Simulation summary

[GGA-PBEsol] Na2BeGeCl6 (space group #146): volume of the unit cell (hexagonal axes) = 741.2 Å³, number of formula units Z = 3
[r²SCAN] ZrTeO4 (space group #15): volume of the unit cell = 291.8 Å³, number of formula units Z = 4
[GGA-PBEsol] nickel platinum palladium silicide (Ni2PtPd3Si3) (space group #38): volume of the unit cell (18 atoms) = 236.9 Å³
[r²SCAN] MgAs2 (space group I4122): volume of the unit cell (12 atoms) = 289.6 Å³